Computed values

In0.375Al0.625As0.75P0.25/InP on InP(001) was studied in HSE06 with spin–orbit coupling, where its conduction band offset E_c(InP) − E_c(In0.375Al0.625As0.75P0.25) equals -0.497 eV, its valence band offset E_v(In0.375Al0.625As0.75P0.25) − E_v(InP) equals 0.130 eV, its calculated E_g(In0.375Al0.625As0.75P0.25) equals 1.751 eV and its calculated E_g(InP) equals 1.384 eV.

Within HSE06 with spin–orbit coupling, the interface of CdS1−xTex (x = 0.9375) with CdxMg1−xTe (x = 0.1875), (001) orientation, at the in-plane lattice constant of CdTe is found to have a conduction band offset E_c(Cd0.1875Mg0.8125Te) − E_c(CdS0.0625Te0.9375) of 0.857 eV, a valence band offset E_v(CdS0.0625Te0.9375) − E_v(Cd0.1875Mg0.8125Te) of 0.514 eV, a calculated E_g(CdS0.0625Te0.9375) of 1.172 eV and a calculated E_g(Cd0.1875Mg0.8125Te) of 2.543 eV.

the interface of Al0.3125Ga0.6875As0.625Sb0.375 with GaAs, (001) orientation, at the in-plane lattice constant of GaAs was studied in HSE06 with spin–orbit coupling, where its conduction band offset E_c(GaAs) − E_c(Al0.3125Ga0.6875As0.625Sb0.375) equals -0.313 eV, its valence band offset E_v(Al0.3125Ga0.6875As0.625Sb0.375) − E_v(GaAs) equals 0.407 eV, its calculated E_g(Al0.3125Ga0.6875As0.625Sb0.375) equals 1.210 eV and its calculated E_g(GaAs) equals 1.304 eV.

AlAs0.5625Sb0.4375/Al0.375Ga0.625As0.5Sb0.5 on InP(001) was studied in HSE06 with spin–orbit coupling, where its conduction band offset E_c(Al0.375Ga0.625As0.5Sb0.5) − E_c(AlAs0.5625Sb0.4375) equals -0.017 eV, its valence band offset E_v(AlAs0.5625Sb0.4375) − E_v(Al0.375Ga0.625As0.5Sb0.5) equals -0.333 eV, its calculated E_g(AlAs0.5625Sb0.4375) equals 1.553 eV and its calculated E_g(Al0.375Ga0.625As0.5Sb0.5) equals 1.203 eV.

the interface of AgNbO3 with KTaxNb1−xO3 (x = 0.25), (001) orientation, at the in-plane lattice constant of AgNbO3 was studied in a dielectric-dependent hybrid with spin–orbit coupling (remark: this method failed a lab check: barrier for electrons), where its conduction band offset E_c(KTa0.25Nb0.75O3) − E_c(AgNbO3) equals 0.00323 eV.

Within HSE06 with spin–orbit coupling, the interface of GaSb with In0.8125Ga0.1875As0.6875Sb0.3125, (001) orientation, at the in-plane lattice constant of GaSb is found to have a conduction band offset E_c(In0.8125Ga0.1875As0.6875Sb0.3125) − E_c(GaSb) of -0.752 eV, a valence band offset E_v(GaSb) − E_v(In0.8125Ga0.1875As0.6875Sb0.3125) of 0.268 eV, a calculated E_g(GaSb) of 0.589 eV and a calculated E_g(In0.8125Ga0.1875As0.6875Sb0.3125) of 0.105 eV.

the interface of Ba0.5Sr0.5Sn0.5Ti0.5O3 with KTaO3, (001) orientation, at the in-plane lattice constant of KTaO3 was studied in a dielectric-dependent hybrid with spin–orbit coupling (remark: this method failed a lab check: barrier for electrons), where its conduction band offset E_c(KTaO3) − E_c(Ba0.5Sr0.5Sn0.5Ti0.5O3) equals -1.375 eV.

Within HSE06 with spin–orbit coupling, the interface of InxAl1−xSb (x = 0.0625) with GaSb, (001) orientation, at the in-plane lattice constant of GaSb is found to have a conduction band offset E_c(GaSb) − E_c(In0.0625Al0.9375Sb) of -0.424 eV, a valence band offset E_v(In0.0625Al0.9375Sb) − E_v(GaSb) of -0.389 eV, a calculated E_g(In0.0625Al0.9375Sb) of 1.402 eV and a calculated E_g(GaSb) of 0.589 eV.

Within HSE06 with spin–orbit coupling, GaAs0.8125Sb0.1875/In0.5Ga0.5P on GaAs(001) is found to have a conduction band offset E_c(In0.5Ga0.5P) − E_c(GaAs0.8125Sb0.1875) of 0.187 eV, a valence band offset E_v(GaAs0.8125Sb0.1875) − E_v(In0.5Ga0.5P) of 0.763 eV, a calculated E_g(GaAs0.8125Sb0.1875) of 0.989 eV and a calculated E_g(In0.5Ga0.5P) of 1.940 eV.

the interface of InAs1−xPx (x = 0.5) with InxAl1−xAs (x = 0.5), (001) orientation, at the in-plane lattice constant of InP was studied in HSE06 with spin–orbit coupling, where its conduction band offset E_c(In0.5Al0.5As) − E_c(InAs0.5P0.5) equals 0.457 eV, its valence band offset E_v(InAs0.5P0.5) − E_v(In0.5Al0.5As) equals 0.138 eV, its calculated E_g(InAs0.5P0.5) equals 0.834 eV and its calculated E_g(In0.5Al0.5As) equals 1.429 eV.

the interface of ZnxCd1−xSe (x = 0.5625) with ZnxMg1−xSe (x = 0.125), (001) orientation, at the in-plane lattice constant of Zn0.75Cd0.25Se was studied in HSE06 with spin–orbit coupling, where its conduction band offset E_c(Zn0.125Mg0.875Se) − E_c(Zn0.5625Cd0.4375Se) equals 0.746 eV, its valence band offset E_v(Zn0.5625Cd0.4375Se) − E_v(Zn0.125Mg0.875Se) equals 0.765 eV, its calculated E_g(Zn0.5625Cd0.4375Se) equals 1.79 eV and its calculated E_g(Zn0.125Mg0.875Se) equals 3.30 eV.

Si0.75Ge0.25/Si0.25Ge0.75 on Si0.25Ge0.75(001) was studied in HSE06 with spin–orbit coupling, where its conduction band offset E_c(Si0.25Ge0.75) − E_c(Si0.75Ge0.25) equals 0.496 eV, its valence band offset E_v(Si0.75Ge0.25) − E_v(Si0.25Ge0.75) equals -0.275 eV, its calculated E_g(Si0.75Ge0.25) equals 0.704 eV and its calculated E_g(Si0.25Ge0.75) equals 0.925 eV.

Within HSE06 with spin–orbit coupling, the interface of InxAl1−xAs (x = 0.5) with InxGa1−xSb (x = 0.3125), (001) orientation, at the in-plane lattice constant of In0.875Al0.125As is found to have a conduction band offset E_c(In0.3125Ga0.6875Sb) − E_c(In0.5Al0.5As) of 0.227 eV, a valence band offset E_v(In0.5Al0.5As) − E_v(In0.3125Ga0.6875Sb) of -0.983 eV, a calculated E_g(In0.5Al0.5As) of 1.14 eV and a calculated E_g(In0.3125Ga0.6875Sb) of 0.383 eV.

the interface of AlAs1−xPx (x = 0.5625) with Ge, (110) orientation, at the in-plane lattice constant of Ge was studied in HSE06 with spin–orbit coupling (remark: this method failed a lab check: barrier for electrons), where its conduction band offset E_c(Ge) − E_c(AlAs0.4375P0.5625) equals 0.159 eV.

the interface of CaSnO3 with SrHfxTi1−xO3 (x = 0.5), (001) orientation, at the in-plane lattice constant of SrHf0.5Ti0.5O3 was studied in a dielectric-dependent hybrid with spin–orbit coupling (remark: this method failed a lab check: barrier for electrons), where its conduction band offset E_c(SrHf0.5Ti0.5O3) − E_c(CaSnO3) equals 0.461 eV.

the interface of YxBi1−xLuO3 (x = 0.5) with SrHfxSn1−xO3 (x = 0.25), (001) orientation, at the in-plane lattice constant of Y0.5Bi0.5LuO3 was studied in a dielectric-dependent hybrid with spin–orbit coupling (remark: this method failed a lab check: barrier for electrons), where its conduction band offset E_c(SrHf0.25Sn0.75O3) − E_c(Y0.5Bi0.5LuO3) equals -0.539 eV.

Within HSE06 with spin–orbit coupling, the interface of InxAl1−xAs (x = 0.5) with GaAs1−xSbx (x = 0.375), (110) orientation, at the in-plane lattice constant of GaP0.4375Sb0.5625 is found to have a conduction band offset E_c(GaAs0.625Sb0.375) − E_c(In0.5Al0.5As) of -0.140 eV, a valence band offset E_v(In0.5Al0.5As) − E_v(GaAs0.625Sb0.375) of -0.579 eV, a calculated E_g(In0.5Al0.5As) of 1.487 eV and a calculated E_g(GaAs0.625Sb0.375) of 0.768 eV.